## Mn3CuAl3Si (space group Amm2)
r²SCAN results
conventional cell volume (16 atoms): 210.7 Å³

## Ir₄As₄TeSe₃ (space group R3)
GGA-PBEsol results
cell volume V (hexagonal axes): 649.6 Å³
number of formula units Z: 3
volume per atom: 18.05 Å³

## Sr6C (space group C2/m)
r²SCAN results
cell volume V: 1361 Å³
number of formula units Z: 4

## KNaZnTe₂ (space group I-4m2)
vdW-DF3-opt1 results
unit cell volume (10 atoms): 301.5 Å³

## MgRhSb (space group F-43m)
r2SCAN+rVV10 results
unit cell volume (Z = 4): 236.2 Å³
volume per atom: 19.68 Å³

## Na₂H₂S₃O₁₀F₂ (space group P1)
r2SCAN+rVV10 results
cell volume V (19 atoms): 248.1 Å³

## La2NiAu3Al4 (space group P-4m2)
r²SCAN results
volume of the unit cell (Z = 1): 200.9 Å³

## Hf₃ZrO₂ (space group Imma)
GGA-PBEsol results
cell volume: 365.9 Å³
number of formula units Z: 4

## Au₂SnBi (space group Pmmn)
GGA-PBEsol results
unit-cell volume (8 atoms): 190.2 Å³

## Ag₃Hg₂In₃Te₂Se₆ (space group P1)
GGA-PBEsol results
volume of the conventional unit cell (Z = 1): 464.0 Å³

## Ba4Nb2O9 (space group P321)
r²SCAN results
unit-cell volume: 777.1 Å³
number of atoms in the cell: 45
volume per atom: 17.27 Å³

## In₇GaAs₈ (space group Pmm2)
GGA-PBE results
cell volume V: 469.3 Å³
number of formula units Z: 1

## CuBe₂AlTe₄ (space group I-4)
r2SCAN+rVV10 results
conventional cell volume (16 atoms): 395.0 Å³

## Zr₇N₆H₂ (space group P6₃/mmc)
r²SCAN results
cell volume: 343.2 Å³
number of atoms in the cell: 30

## FePdF₆ (space group R-3)
SevenNet-l3i5 (machine-learned potential) results
unit-cell volume (hexagonal axes): 332.0 Å³
number of atoms in the cell: 24

## PbSnTe₃ (space group R3m)
r2SCAN+rVV10 results
unit cell volume (hexagonal axes, 15 atoms): 492.9 Å³

## Au2In4Bi (space group I4mm)
r²SCAN results
cell volume V: 337.4 Å³
number of atoms in the cell: 14

## CsSbS2 (space group R3m)
r²SCAN results
unit-cell volume (hexagonal axes): 352.7 Å³
number of atoms in the cell: 12

## TaGe (space group F-43m)
PW91 results
unit cell volume (Z = 4): 200.1 Å³

## Sc₂As (space group P4/nmm)
HSE results
volume of the conventional unit cell: 118.6 Å³
number of formula units Z: 2

## MgSiSb₂ (space group P4/mmm)
GGA-PBEsol results
cell volume V (Z = 1): 88.14 Å³

## hcp Mg (space group P6₃/mmc)
r²SCAN results
volume of the unit cell (2 atoms): 44.84 Å³
volume per atom: 22.42 Å³

## ordered Sn₀.₇₅Si₀.₂₅Se₂ (space group P-3m1)
PBE+D3(BJ) results
cell volume V: 292.6 Å³
number of atoms in the cell: 12
volume per atom: 24.39 Å³

## AuZnGe (space group F-43m)
r2SCAN+SOC results
cell volume V (Z = 4): 222.8 Å³

## Ba₂Pt₂Pd₂P₃ (space group I-4m2)
HSE results
conventional cell volume (Z = 2): 362.6 Å³

## Pd₄AgAu₂ (space group C2/c)
EAM (force field) results
cell volume (Z = 4): 437.0 Å³

## Nb₂InB₂ (space group Cmmm)
PET-MAD-S 1.6 (machine-learned potential) results
unit-cell volume: 137.0 Å³
number of atoms in the cell: 10

## InCuO (space group R-3m)
GGA-PBEsol results
unit cell volume (hexagonal axes): 593.0 Å³
number of atoms in the cell: 36
volume per atom: 16.47 Å³

## CaGaSiH (space group P3m1)
PET-OMat-S (machine-learned potential) results
unit cell volume: 68.88 Å³
number of formula units Z: 1
volume per atom: 17.22 Å³

## La₂C (space group R-3m)
r2SCAN+rVV10 results
unit-cell volume (hexagonal axes, 9 atoms): 248.8 Å³

## Pt₃AlO₂ (space group P-3m1)
r²SCAN results
unit cell volume: 146.0 Å³
number of atoms in the cell: 12

## Sn₂Sb₂Se₅ (space group P-3m1)
r2SCAN+rVV10 results
volume of the conventional unit cell: 243.2 Å³
number of atoms in the cell: 9